Calculated properties

| crystal | symmetry | method | total magnetic moment [μB/formula unit] |
|---|---|---|---|
| LaV2Al20 | Fd-3m | r2SCAN0 | 0.44 |
| Sc11Hg4B20 | P-3m1 | r2SCAN | 0.00 |
| Cu3Si5P8 | P-4 | r2SCAN | 0.00 |
| double perovskite Sr2MgWO6 | I4/m | r2SCAN | 0.00 |